First-principles data

NiPtCoFe₃ (space group P4mm, no. 99) was studied in PBEsol (remark: another spin order may be lower), where its total magnetic moment per formula unit equals 10.74 μB.

Y3Pd (space group Pnma) was studied in r2SCAN, where its total magnetic moment equals 0.7 μB per formula unit.

FeNaO₂ (space group I4̄, no. 82) was studied in r²SCAN+U, where its total moment μ_tot equals 0.6 μB per formula unit.

SnGe (space group F4̄3m, no. 216) was studied in r2SCAN, where its magnetic moment equals 0.00 μB per formula unit.

Within rVV10, TaCrSe₂Te₂ (space group P6̄m2, no. 187) (remark: not the ground state) is found to have a total magnetic moment per formula unit of 1.90 μB.

NiRbCs₂F₅ (space group P4/mbm, no. 127) was studied in r2SCAN (remark: another spin order may be lower), where its magnetic moment equals 2.00 μB per formula unit.

Within HSE06, ThRb₂O₂Cl₂ (space group I4/mmm, no. 139) is found to have a net moment per formula unit of 0.00 μB.

Within HSE12, Fe3GaPb2 (space group P6/mmm) is found to have a M_tot per f.u. of 0.00 Bohr magnetons.

LaTeCl (space group Pnma) was studied in HSE06+D3, where its total magnetic moment per formula unit equals 0.00 μB.

Within r²SCAN+U, MnRb₂ClF₄ (space group P4/mmm, no. 123) is found to have a total magnetic moment per formula unit of 0.00 μB.

Within r²SCAN+rVV10, Y₃Sr₂O₃N₂ (space group I4/mmm, no. 139) is found to have a net magnetic moment of 0.00 μB/formula unit.

Within r2SCAN, Sr₄Ba₃O₇ (space group R3̄m, no. 166) is found to have a net magnetic moment of 0.00 μB/formula unit.

Within PBE, Ba₂NCl (space group R3̄m, no. 166) is found to have a magnetic moment per formula unit of 0.00 μB.

Within PBE+U, In₂GdCa₂P₄ (space group Pnnm, no. 58) (remark: another spin order may be lower) is found to have a total spin moment of 7.50 μB/formula unit.

AlGaCdS₄ (space group I4̄, no. 82) was studied in HSE06, where its total magnetic moment per formula unit equals 0.00 μB.

Within r2SCAN, ZnSi₂N₂ (space group P3̄m1, no. 164) is found to have a magnetic moment per formula unit of 0.00 μB.

Within r2SCAN, CuBr2 (space group C2/m) is found to have a magnetic moment of 0.00 μB per formula unit.

Within r2SCAN, ZnCo₃Cs₄F₁₂ (space group C2, no. 5) (remark: another spin order may be lower) is found to have a total spin moment of 9.0 μB/formula unit.

SnBaGe₃O₉ (space group P6̄c2, no. 188) was studied in r2SCAN, where its total magnetic moment equals 0.00 μB/formula unit.

FeBi₂RuO₆ (space group C2/m, no. 12) was studied in PBE (remark: another spin order may be lower), where its total spin moment equals 4.86 μB per formula unit.

Within r2SCAN, ZrCu₃O₅ (space group P2/c, no. 13) is found to have a magnetic moment of 0.00 μB per formula unit.

high-temperature LaBO₃ was studied in r²SCAN+rVV10, where its total spin moment equals 0.00 μB/formula unit.

stannite-type InMn₂CuSe₄ (space group I4̄2m, no. 121) was studied in HSE06, where its magnetic moment equals 0.00 μB/formula unit.

Ti₃Zn₂O₈ (space group P4₃32, no. 212) was studied in HSE06, where its M_tot per f.u. equals 0.00 Bohr magnetons.